First-principles data

[the Bethe-Salpeter equation for an X-ray absorption spectrum (on r2SCAN's bands)] MoZnO4 (space group P2/c) (remark: at one of O's 2 sites): BSE absorption cross-section at the first O K-edge peak = 3.11 Mb